Task: estimate the r2SCAN+U result for In3CrO6 (R-3, rhombohedral) (at a temperature of 300 K).
Answer: 50% thermal conductivity accumulation frequency 56 cm^-1 and 90% thermal conductivity accumulation frequency 117 cm^-1

Task: estimate the r²SCAN result for Ca3MoO6 (R-3, rhombohedral) (at a temperature of 300 K).
Answer: 50% thermal conductivity accumulation frequency 69 cm^-1 and 90% thermal conductivity accumulation frequency 159 cm^-1

Q: What does r2SCAN+U give for Ca2NiTeO6 (P2_1/c, monoclinic) (at a temperature of 600 K)?
A: The 50% thermal conductivity accumulation frequency is 78 cm^-1 and the 90% thermal conductivity accumulation frequency is 200 cm^-1.

Q: What does r²SCAN give for NiHf2S4 (Cm, monoclinic) (at a temperature of 600 K)?
A: The 50% thermal conductivity accumulation frequency is 43 cm^-1 and the 90% thermal conductivity accumulation frequency is 97 cm^-1.

Task: estimate the r2SCAN+U result for ZnNiGaO4 (C2/c) (at 600 K).
Answer: 50% thermal conductivity accumulation frequency 72 cm^-1 and 90% thermal conductivity accumulation frequency 176 cm^-1

Q: What does r²SCAN give for Hf(AsO4)F (C2/m) (at 300 K)?
A: The 50% thermal conductivity accumulation frequency is 60 cm^-1 and the 90% thermal conductivity accumulation frequency is 184 cm^-1.

Task: estimate the r²SCAN result for MgBeSi2P4 (I-4, tetragonal) (at a temperature of 300 K).
Answer: 50% thermal conductivity accumulation frequency 87 cm^-1 and 90% thermal conductivity accumulation frequency 187 cm^-1

Q: What does r2SCAN+U give for Y2CoMnO6 (P21/c) (at 600 K)?
A: The 50% thermal conductivity accumulation frequency is 72 cm^-1 and the 90% thermal conductivity accumulation frequency is 235 cm^-1.

Q: What does r²SCAN give for EuBi2O4Br (P4/mmm) (at 300 K)?
A: The 50% thermal conductivity accumulation frequency is 57 cm^-1 and the 90% thermal conductivity accumulation frequency is 289 cm^-1.

Task: estimate the r²SCAN result for Be2(BO3)F (R-3c, rhombohedral) (at a temperature of 600 K).
Answer: 50% thermal conductivity accumulation frequency 241 cm^-1 and 90% thermal conductivity accumulation frequency 599 cm^-1

Q: What does r²SCAN give for X1-erbium monosilicate (at a temperature of 600 K)?
A: The 50% thermal conductivity accumulation frequency is 57 cm^-1 and the 90% thermal conductivity accumulation frequency is 378 cm^-1.

Task: estimate the r2SCAN+U result for V3Si2O8 (Pc, monoclinic) (at a temperature of 300 K).
Answer: 50% thermal conductivity accumulation frequency 88 cm^-1 and 90% thermal conductivity accumulation frequency 201 cm^-1

Q: What does r²SCAN give for Cu3VSeS3 (R3m, rhombohedral) (at a temperature of 300 K)?
A: The 50% thermal conductivity accumulation frequency is 43 cm^-1 and the 90% thermal conductivity accumulation frequency is 72 cm^-1.

Q: What does r²SCAN give for Ca2Hf7O16 (R-3) (at 600 K)?
A: The 50% thermal conductivity accumulation frequency is 61 cm^-1 and the 90% thermal conductivity accumulation frequency is 152 cm^-1.

Task: estimate the r²SCAN result for Lu6IrO12 (R-3, rhombohedral) (at a temperature of 300 K).
Answer: 50% thermal conductivity accumulation frequency 52 cm^-1 and 90% thermal conductivity accumulation frequency 143 cm^-1

Q: What does r2SCAN+U give for sodium manganese silicate (Pc, monoclinic) (at a temperature of 600 K)?
A: The 50% thermal conductivity accumulation frequency is 54 cm^-1 and the 90% thermal conductivity accumulation frequency is 139 cm^-1.

Q: What does r²SCAN give for CsZn2(BO3)Cl2 (R32) (at 300 K)?
A: The 90% thermal conductivity accumulation frequency is 185 cm^-1.

Task: estimate the r²SCAN result for Na2ZnPt2O6 (C2/m, monoclinic) (at a temperature of 300 K).
Answer: 50% thermal conductivity accumulation frequency 70 cm^-1 and 90% thermal conductivity accumulation frequency 163 cm^-1

Task: estimate the r2SCAN+rVV10 result for MgZnSnSe4 (I-4) (at 300 K).
Answer: 50% thermal conductivity accumulation frequency 36 cm^-1 and 90% thermal conductivity accumulation frequency 70 cm^-1

Task: estimate the r²SCAN result for CaLaNS (R3m, rhombohedral) (at a temperature of 600 K).
Answer: 50% thermal conductivity accumulation frequency 68 cm^-1 and 90% thermal conductivity accumulation frequency 173 cm^-1

Task: estimate the r²SCAN result for IrPS (P2_13, cubic) (at a temperature of 600 K).
Answer: 50% thermal conductivity accumulation frequency 91 cm^-1 and 90% thermal conductivity accumulation frequency 143 cm^-1

Task: estimate the r2SCAN+rVV10 result for LiBaSb (P6_3/mmc, hexagonal) (at a temperature of 300 K).
Answer: 50% thermal conductivity accumulation frequency 54 cm^-1 and 90% thermal conductivity accumulation frequency 86 cm^-1

Task: estimate the r²SCAN result for Ti4SiN3 (P6_3/mmc, hexagonal) (at a temperature of 300 K).
Answer: 50% thermal conductivity accumulation frequency 136 cm^-1 and 90% thermal conductivity accumulation frequency 240 cm^-1

Q: What does r2SCAN+rVV10 give for Mg3Ga2Se6 (R3, rhombohedral) (at a temperature of 300 K)?
A: The 50% thermal conductivity accumulation frequency is 31 cm^-1 and the 90% thermal conductivity accumulation frequency is 86 cm^-1.

Q: What does r²SCAN give for indium niobate (Pnc2, orthorhombic) (at a temperature of 600 K)?
A: The 50% thermal conductivity accumulation frequency is 71 cm^-1 and the 90% thermal conductivity accumulation frequency is 210 cm^-1.

Q: What does r2SCAN+U give for SrNi2(PO4)2 (P-1, triclinic) (at a temperature of 600 K)?
A: The 50% thermal conductivity accumulation frequency is 60 cm^-1 and the 90% thermal conductivity accumulation frequency is 233 cm^-1.

Task: estimate the r2SCAN+U result for TmCrTeO6 (P-31c, trigonal) (at a temperature of 600 K).
Answer: 50% thermal conductivity accumulation frequency 70 cm^-1 and 90% thermal conductivity accumulation frequency 249 cm^-1

Task: estimate the r²SCAN result for Cu2PdO4 (P-1, triclinic) (at a temperature of 600 K).
Answer: 50% thermal conductivity accumulation frequency 80 cm^-1 and 90% thermal conductivity accumulation frequency 204 cm^-1

Task: estimate the r²SCAN result for YScGe2O7 (C2, monoclinic) (at a temperature of 300 K).
Answer: 50% thermal conductivity accumulation frequency 74 cm^-1

Task: estimate the r²SCAN result for Mg2ZnWN4 (I-42m, tetragonal) (at a temperature of 600 K).
Answer: 50% thermal conductivity accumulation frequency 73 cm^-1 and 90% thermal conductivity accumulation frequency 149 cm^-1

Task: estimate the r2SCAN+U result for Y2MnSnO6 (R3, rhombohedral) (at a temperature of 600 K).
Answer: 50% thermal conductivity accumulation frequency 59 cm^-1 and 90% thermal conductivity accumulation frequency 166 cm^-1

Q: What does r²SCAN give for Ba5Ir2O9 (P321) (at 300 K)?
A: The 50% thermal conductivity accumulation frequency is 37 cm^-1 and the 90% thermal conductivity accumulation frequency is 159 cm^-1.